{"formula": "cubic Co2CrAl (100)", "sg": "Fm-3m, #225", "xc": "DFT-r2SCAN", "E_surf [J/m^2]": 2.77}
{"formula": "monoclinic Y4In2Se7 (110)", "sg": "C2/m, #12", "xc": "r²SCAN+rVV10", "E_surf [J/m^2]": 0.73}
{"formula": "K4SnSe4", "sg": "Pnma", "case": "(010) surface", "xc": "DFT-r2SCAN", "E_surf [J/m^2]": 0.27}
{"formula": "Zr5Ge4", "sg": "P41212", "case": "(110) surface, ending in half a plane of Zr over 2 Ge", "xc": "DFT-r2SCAN", "E_surf [J/m^2]": 1.73}
{"formula": "orthorhombic Na4AgAlTe4 (111)", "sg": "Pbca, #61", "xc": "r²SCAN+rVV10", "E_surf [J/m^2]": 0.31}
{"formula": "orthorhombic ZrSn2 (001)", "sg": "Fddd, #70", "case": "terminated by ZrSn2 over ZrSn2", "xc": "DFT-r2SCAN", "E_surf [J/m^2]": 1.31}
{"formula": "cubic Si17As12 (100)", "sg": "F-43m, #216", "xc": "DFT-r2SCAN", "E_surf [J/m^2]": 0.46}
{"formula": "cubic PdTl2F6 (110)", "sg": "Fm-3m, #225", "case": "slab thickness = 12.1 Å", "xc": "r²SCAN+SOC", "remark": "doubtful: it includes the strain energy of another functional's geometry", "E_surf [J/m^2]": 0.14}